Ho2UO6 [Immm, no. 71]; DFT (r2SCAN) (remark: 4f levels left out); energy above hull: 0.0 meV/atom; density: 9.97 g/cm³
Cs4Pa3UO12 [Im-3m]; DFT (r2SCAN); energy above hull: 4 meV/atom; cohesive energy: 6.32 eV/atom; density: 7.96 g/cm³; formation energy with spin-orbit coupling: -3.270 eV/atom
Rb3NbF7 [Cm]; DFT (r2SCAN); energy above hull: 21 meV/atom; cohesive energy: 4.53 eV/atom; density: 3.72 g/cm³
Fr2SiSb2 [Ibam, no. 72]; r²SCAN+rVV10; energy above hull: 39 meV/atom; density: 5.46 g/cm³; formation energy with spin-orbit coupling: -0.414 eV/atom
KSbCl4 [C2/c]; r²SCAN+rVV10; energy above hull: 25 meV/atom; cohesive energy: 2.99 eV/atom; density: 2.85 g/cm³; formation energy with spin-orbit coupling: -1.493 eV/atom
Cs2TeCl4F2 [I4/mmm, no. 139]; r²SCAN+rVV10; energy above hull: 66 meV/atom; cohesive energy: 3.16 eV/atom; density: 3.66 g/cm³; formation energy with spin-orbit coupling: -1.920 eV/atom
C18H28MnN6O2S2 [P-1, no. 2]; r²SCAN+rVV10; energy above hull: 181 meV/atom; cohesive energy: 4.53 eV/atom; density: 1.45 g/cm³
Ba2GaTaO6 [Fm-3m, no. 225]; DFT (r2SCAN); energy above hull: 0.0 meV/atom; cohesive energy: 6.20 eV/atom; density: 7.88 g/cm³; formation energy with spin-orbit coupling: -3.012 eV/atom
Yb4Bi3O12 [P1, no. 1]; DFT (r2SCAN); energy above hull: 14 meV/atom; cohesive energy: 4.94 eV/atom; density: 9.51 g/cm³; formation energy with spin-orbit coupling: -2.303 eV/atom
Ba2RuN2 [I4/mmm, no. 139]; DFT (r2SCAN); energy above hull: 82 meV/atom; cohesive energy: 4.54 eV/atom; density: 5.91 g/cm³
C6H8N2O2S [P-1, no. 2]; r²SCAN+rVV10; energy above hull: 165 meV/atom; cohesive energy: 4.69 eV/atom; density: 1.59 g/cm³
Ag2GaBO4 [I-4]; DFT (r2SCAN); energy above hull: 77 meV/atom; cohesive energy: 4.74 eV/atom; density: 6.65 g/cm³